Computed values

Crystal & Symmetry & Method & Density [g/cm³] & Energy above competing phases [meV/atom] & Cohesive energy [eV/atom] \\
\hline
barium strontium iodide (BaSr$_{2}$I$_{6}$) & C2/c & r2SCAN+rVV10 & 4.38 & 29 & 3.61 \\